{"formula": "CaB4S7", "sg": "No. 31", "case": "missing boron atom, 4b (0.25 0.17 0.39), allowed μi giving the lowest defect E_form", "xc": "r²SCAN with HSE06 band edges", "remark": "further charges may be stable", "defect formation enthalpy with the Fermi energy at midgap [eV]": 1.20}
{"formula": "K2Cu2NpS4", "sg": "No. 12", "xc": "r²SCAN", "total magnetic moment per atom [μ_B/atom]": 0.3}
{"formula": "Li2BaBr4", "sg": "I-42d", "xc": "r²SCAN with spin–orbit coupling", "spin-orbit split-off energy [eV]": 0.37, "valence-band spin-splitting energy [meV]": 0.00, "conduction-band spin splitting Δc [meV]": 0.00}
{"formula": "MgCdTe2", "sg": "R3m", "case": "Cr on Mg's site", "xc": "r²SCAN+rVV10 with HSE06 band edges", "no-phonon line energy for hole trapping by the defect in charge state -1 [eV]": 1.59, "relaxation energy for hole capture in charge state -1 [eV]": 0.17, "average phonon energy for hole capture in charge state -1 [meV]": 21, "lower bound on the electron–phonon coupling strength (Huang–Rhys S) for hole capture at defect charge -1": 7.9, "classical nonradiative hole-trapping barrier (defect charge -1 before capture) [eV]": 3.06, "emission peak energy for radiative hole capture in charge state -1 [eV]": 1.42}
{"formula": "Zr3NiN", "sg": "No. 63", "xc": "r²SCAN", "cell volume per atom [Å3/atom]": 16}
{"formula": "Ag3Ni2F7", "sg": "I4/mmm", "xc": "r²SCAN+U", "conduction-band density-of-states effective mass [m_e]": 0.47, "Nc at room temperature [cm^-3]": 8.2e+18, "splitting between the lowest CB and the next like-spin CB [eV]": 1.69, "hole effective mass mh* [m_e]": 15, "hole DOS mass mdh [m_e]": 21, "NV (300 K) [cm^-3]": 2.4e+21}
{"formula": "Co2ZnGe2", "sg": "P-3m1", "xc": "HSE06", "elastic modulus C33 [GPa]": 361.1, "elastic modulus C44 [GPa]": 47.33, "Poisson's ratio from the Hill-averaged bulk and shear moduli": 0.319, "longitudinal wave velocity of the polycrystalline aggregate [km/s]": 5.494, "polycrystalline transverse sound velocity [km/s]": 2.831, "θD from elastic constants [K]": 400.1}
{"formula": "ilmenite-type ZnGeO3", "xc": "r²SCAN", "αe": 1.28, "polaronic binding energy of a conduction electron [meV]": 93, "electron polaron effective mass [m_e]": 0.33, "mean energy of the longitudinal polar phonons [meV]": 71}
{"formula": "Tl2PdBrCl3", "sg": "No. 38", "xc": "r²SCAN+rVV10", "shear modulus [GPa]": 9.2, "Young's modulus (Y) [GPa]": 23.8, "Poisson's ratio (μ)": 0.29, "density ρ [g/cc]": 5.47, "bulk modulus B [GPa]": 19.1, "universal anisotropy index (5G_V/GR + KV/KR − 6)": 0.35}
{"formula": "MgZn4Se4Te", "sg": "No. 44", "xc": "WC", "remark": "doubtful", "mh* (harmonic average over directions) [m_e]": 0.293}
{"formula": "Y3Ga8", "sg": "C2/m", "xc": "r²SCAN", "C11 [GPa]": 199, "C12 [GPa]": 43.7, "C13 [GPa]": 38.4, "C22 [GPa]": 130, "C23 [GPa]": 52.0, "C33 [GPa]": 140}
{"formula": "Na3Y2NpSe6", "sg": "C2/m", "xc": "HSE06", "calculated energy band gap [eV]": 2.0}
{"formula": "MgSb4Se7", "sg": "No. 12", "xc": "HSE06", "calculated energy band gap [eV]": 0.7}
{"formula": "ordered PdIn0.5Ga0.5", "sg": "No. 4", "xc": "r²SCAN", "interband imaginary permittivity ε″ at 3 eV": 13, "interband imaginary permittivity ε″ at 5 eV": 6.4}
{"formula": "Lu2Se3", "sg": "R-3", "xc": "GGA-PBEsol", "cell volume per atom [Å3/atom]": 27}
{"formula": "Bi2Ti2O7", "sg": "No. 144", "xc": "r²SCAN with spin-orbit coupling", "spin splitting at the bottom of the conduction band with the r2SCAN meta-GGA [meV]": 42, "linear spin-splitting coefficient at the conduction band minimum (r2SCAN) [eV Å]": 0.30, "Rashba contribution to the spin texture at the conduction band edge (r2SCAN) [%]": 64, "uniaxial spin fraction at the CB edge (r2SCAN) [%]": 97, "overall uniaxial spin fraction at the conduction band minimum in r²SCAN [%]": 45, "valence-band-edge valley splitting calculated with r²SCAN [meV]": 0.000}
{"formula": "Mg2AuIn", "sg": "P4/mmm", "case": "neutral Mg vacancy, 32-atom cell, from the pure elements", "xc": "PET-OMat-S (machine-learned potential)", "formation enthalpy [eV]": 1.1}
{"formula": "KBiIn2I5Cl", "sg": "P1", "xc": "HISS", "cell volume per atom [Å3/atom]": 46}
{"formula": "ordered Cd0.8Hg0.2O", "sg": "No. 12", "case": "nitrogen at the oxygen position (next to 6 Cd), on 1 of 15 sublattice sites", "xc": "r²SCAN", "cell length a [angstrom]": 11.15, "lattice constant b [angstrom]": 3.361, "c [angstrom]": 8.216, "average nearest-neighbor distance at the 6-coordinate dopant site [angstrom]": 2.340, "volumetric strain based on volume per atom [%]": 0.081}
{"formula": "KHf2(AsO4)3", "sg": "R-3c", "xc": "r²SCAN", "number of electrons in occupied 4p states per As atom": 1.1, "occupied As 4p band centre relative to the VBM [eV]": -4.63, "number of electrons in occupied 2p states per O atom": 5.0, "occupied O 2p band centre relative to the VBM [eV]": -2.18}
{"formula": "KLiS", "sg": "No. 194", "xc": "r²SCAN", "conduction-band density-of-states effective mass [m_e]": 0.39, "Nc at room temperature [cm^-3]": 6.2e+18, "spacing of the two lowest CBs [eV]": 2.45, "hole effective mass mh* [m_e]": 1.4, "hole DOS mass mdh [m_e]": 2.6, "NV (300 K) [cm^-3]": 1e+20}
{"formula": "TaMoS2Se2", "sg": "No. 26", "case": "2D sheet, 2-layer stack", "xc": "rVV10", "cleavage energy [J m-2]": 0.5}
{"formula": "PtPdCoNi", "sg": "Imma", "xc": "r²SCAN", "density ρ [g/cc]": 13.17, "average nearest-neighbor distance [angstrom]": 2.613, "cell length a [angstrom]": 5.507, "lattice constant b [angstrom]": 6.979, "c [angstrom]": 5.500, "average bond length from Ni to its 12 closest atoms [angstrom]": 2.660}
{"formula": "monoclinic ZrO2", "sg": "No. 14", "case": "defect pair of nitrogen at the oxygen position and carbon at the oxygen position", "xc": "HSE06", "remark": "C_O(+6) may not be converged; a level of C_O–N_O may be missing", "pair binding energy for (C_O–N_O) (q = +5) formed from C_O (q = +6) + N_O (q = -1) (> 0 is attractive) [eV]": 3.04}